First-principles data

According to r²SCAN, crystalline Hf on amorphous Al2O3 (remark: a learned potential made the glass) has a work function of the separated electrode of 4.196 eV and a rigid work of separation of 3.992 J/m^2.

According to r²SCAN, the Al2O3/crystalline NbTaC2 interface, interfacial oxygen 2 nm⁻² (remark: a learned potential made the glass) has a work function of the separated electrode of 5.427 eV and a rigid work of separation of 2.711 J/m^2.

According to r²SCAN, the Al2O3/crystalline CrNb interface, interfacial oxygen 7 nm⁻² (remark: a learned potential made the glass) has a work function of the separated electrode of 4.713 eV and a rigid work of separation of 2.730 J/m^2.

At the r²SCAN level, the HfO2/crystalline Ti3MoN4 interface (remark: a learned potential made the glass) shows a work function of the separated electrode of 2.997 eV and a rigid work of separation of 1.618 J/m^2.

At the r²SCAN level, the HfO2/Fe3Ir interface (remark: a learned potential made the glass) shows a work function of the separated electrode of 4.205 eV and a rigid work of separation of 2.417 J/m^2.

According to r²SCAN, the Al2O3/largely disordered BaIr interface, interfacial oxygen 4.5 nm⁻² (remark: a learned potential made the glass) has a work function of the separated electrode of 2.573 eV.

At the r²SCAN level, the HfO2/crystalline Y interface, interfacial oxygen 4.5 nm⁻² (remark: a learned potential made the glass) shows a work function of the separated electrode of 3.227 eV and a rigid work of separation of 4.338 J/m^2.

According to r²SCAN, NiSi on amorphous HfO2 (remark: a learned potential made the glass) has a work function of the separated electrode of 4.658 eV and a rigid work of separation of 1.342 J/m^2.

At the r²SCAN level, the ZrO2/Ru3Ni interface (remark: a learned potential made the glass) shows a work function of the separated electrode of 4.571 eV and a rigid work of separation of 1.960 J/m^2.

According to r²SCAN, the Al2O3/crystalline Zr3Sc interface, interfacial oxygen 4.5 nm⁻² (remark: a learned potential made the glass) has a work function of the separated electrode of 3.362 eV and a rigid work of separation of 3.097 J/m^2.

According to r²SCAN, the Al2O3/crystalline IrOs interface (remark: a learned potential made the glass) has a work function of the separated electrode of 5.455 eV and a rigid work of separation of 1.388 J/m^2.

According to r²SCAN, the ZrO2/largely disordered Al3Lu interface, interfacial oxygen 4.5 nm⁻² (remark: a learned potential made the glass) has a work function of the separated electrode of 3.856 eV.